formula	method	result
film of Ti3Ge(101) on K3P(10-10)	r²SCAN+rVV10	closest atomic contact across the interface 2.39 Å; interface dipole potential 2.15 eV
film of Pd20Te7(01-12) on MgAl2O4(110)	r²SCAN+rVV10	closest atomic contact across the interface 2.11 Å; interface dipole potential 0.23 eV
Fm-3m Al(111) on R-3 Te4O9(0001)	r²SCAN+rVV10	closest atomic contact across the interface 1.80 Å; interface dipole potential 0.202 eV
film of ZrSi2(010) on ScTaO4(110)	r²SCAN+rVV10	closest atomic contact across the interface 2.10 Å
film of Pt2Si(112) on AlGaAs2(100) [zincblende (110)]	r²SCAN+rVV10	closest atomic contact across the interface 2.44 Å; interface dipole potential 0.70 eV
film of YB4(001) on NbP(001)	r²SCAN+rVV10	closest atomic contact across the interface 1.87 Å
film of Nb(110) on Ca2V2O7(001)	r²SCAN+rVV10	closest atomic contact across the interface 2.06 Å; interface dipole potential -0.729 eV
film of V3Sn(100) on Ca4Bi2O(001)	r²SCAN+rVV10	closest atomic contact across the interface 2.74 Å; interface dipole potential -0.36 eV
film of trigonal GeO2(10-11) on Cs2PbCl6(100)	r²SCAN+rVV10	closest atomic contact across the interface 2.88 Å
film of LaPb3(100) on Zr3GeO8(001)	r²SCAN+rVV10	closest atomic contact across the interface 2.28 Å; interface dipole potential -1.83 eV
film of Cu(111) on NdNbO4(010)	r²SCAN+rVV10	closest atomic contact across the interface 2.09 Å; interface dipole potential 1.07 eV
Pm-3m YAg(111) on P63/mmc BN(0001)	r²SCAN+rVV10	closest atomic contact across the interface 2.85 Å; interface dipole potential 0.75 eV
film of TiN(100) on Cu2HgSiS4(010)	r²SCAN+rVV10	closest atomic contact across the interface 2.64 Å; interface dipole potential -1.98 eV
film of Nb4N5(100) on Bi2Se3(0001)	r²SCAN+rVV10	closest atomic contact across the interface 2.63 Å; interface dipole potential -2.09 eV
film of ScSe(100) on Ba2CaWO6(110)	r²SCAN+rVV10	closest atomic contact across the interface 2.05 Å; interface dipole potential 1.09 eV
film of ZrB12(110) on Y2O3(110)	r²SCAN+rVV10	closest atomic contact across the interface 1.48 Å; interface dipole potential 2.18 eV
film of trigonal SiO2(10-10) on cubic LaAlO3(110)	r²SCAN+rVV10	closest atomic contact across the interface 1.60 Å
Cmcm YSi(001) on I4/mmm Sr2ZnN2(110)	r²SCAN+rVV10	closest atomic contact across the interface 1.87 Å; interface dipole potential 1.12 eV
film of CrB(111) on AlGaN2(010) [wurtzite (10-10)]	r²SCAN+rVV10	closest atomic contact across the interface 1.58 Å; interface dipole potential 0.846 eV
film of Mo2B(101) on Te(10-10)	r²SCAN+rVV10	closest atomic contact across the interface 2.26 Å; interface dipole potential -0.35 eV
film of Mo(111) on PbI2(0001)	r²SCAN+rVV10	closest atomic contact across the interface 2.98 Å; interface dipole potential 0.236 eV
film of NbAs(001) on Zr3GeO8(001)	r²SCAN+rVV10	closest atomic contact across the interface 2.20 Å
F-43m CdS(100) on I-42d MgGeP2(001)	r²SCAN+rVV10	minimum atom–atom separation across the interface 2.34 Å
I-43m Pd16S7(110) on R-3m RbTbSe2(10-14)	r²SCAN+rVV10	closest atomic contact across the interface 2.46 Å
I4/mmm NbGa3(001) on F-43m AlAs(100)	r²SCAN+rVV10	closest atomic contact across the interface 2.43 Å; interface dipole potential -1.43 eV
film of TiAl3(001) on TmOI(001), fit 2	r²SCAN+rVV10	closest atomic contact across the interface 3.31 Å; interface dipole potential 0.850 eV
film of RuB2(110) on Pb2OClF(001)	r²SCAN+rVV10	closest atomic contact across the interface 1.43 Å; interface dipole potential 0.36 eV
Fd-3m LaRh2(110) on I-43d Th3Sb4(110)	r²SCAN+rVV10	closest atomic contact across the interface 2.59 Å; interface dipole potential -0.54 eV
P4/mmm NbRu(111) on Pnma BaCu2S2(100)	r²SCAN+rVV10	closest atomic contact across the interface 2.33 Å; interface dipole potential -0.000808 eV
film of MoN(10-10) on InGaP2(001) [zincblende (100)]	r²SCAN+rVV10	closest atomic contact across the interface 2.23 Å
film of NbP(001) on Nb4N5(001)	r²SCAN+rVV10	closest atomic contact across the interface 2.24 Å
film of Lu(10-11) on CuAlSe2(101)	r²SCAN+rVV10	closest atomic contact across the interface 2.60 Å; interface dipole potential -0.57 eV